Simulation summary

* Cd(0001)/Sr-ended SrZrO3(101): r2SCAN+rVV10 with HSE06 band edges electron barrier 2.17 eV
* WSe2(0001) contacted by TaN(10-10) (P-62m): r2SCAN+rVV10 with HSE06 band edges (remark: this method failed a lab check: a barrier's change between two metals on one substrate) electron barrier 0.391 eV, hole barrier 1.02 eV
* ScSi/4H-SiC(000-1) interface: r2SCAN with HSE06 band edges (remark: this method failed its lab check) electron barrier 1.83 eV, hole barrier 1.31 eV
* Zn3P2(001) contacted by δ-NbN(100): r2SCAN+rVV10 with HSE06 band edges (remark: this method failed a lab check: a barrier's change between two metals on one substrate) electron barrier 0.79 eV, hole barrier 0.38 eV
* MoSi2/AlGaSb2(001) interface: r2SCAN with HSE06 band edges (remark: this method failed a lab check: a barrier's change between two contacts on one III–V crystal; this method failed a lab check: a barrier's change between two nitrides or other such compounds on Si or Ge) electron barrier 0.56 eV
* Hf3Rh5/InGaP2(110) interface: r2SCAN with HSE06 band edges (remark: this method failed its lab check) electron barrier 1.05 eV, hole barrier 0.69 eV
* Ibam Ti6Ge5(010) on P63mc AlN(10-10): r2SCAN+rVV10 with HSE06 band edges (remark: this method failed a lab check: a barrier's change between two metals on one substrate) electron barrier 2.50 eV, hole barrier 3.15 eV
* Rh2O3(100) contacted by YbHg(100): r2SCAN+rVV10 with HSE06 band edges (remark: this method failed a lab check: a barrier's change between two metals on one substrate) electron barrier 1.06 eV, hole barrier 1.50 eV
* NiSi on InAlP2(001): r2SCAN with HSE06 band edges (remark: this method failed a lab check: a barrier's change between two contacts on one III–V crystal; this method failed a lab check: a barrier's change between two nitrides or other such compounds on Si or Ge) electron barrier 1.02 eV, hole barrier 1.21 eV
* Fe/CdS(0001) interface: r2SCAN with HSE06 band edges (remark: this method failed a lab check: a barrier's change between two contacts on one III–V crystal; this method failed a lab check: a barrier's change between two nitrides or other such compounds on Si or Ge) electron barrier 0.177 eV, hole barrier 1.99 eV
* monolayer InSe on a Ru(0001) electrode: r2SCAN+rVV10 with HSE06 band edges (remark: this method failed a lab check: a barrier's change between two contacts, against spectra) electron barrier 0.408 eV, hole barrier 2.004 eV
* Eu on 4H-SiC(000-1): r2SCAN with HSE06 band edges (remark: this method failed its lab check) electron barrier 2.40 eV, hole barrier 0.73 eV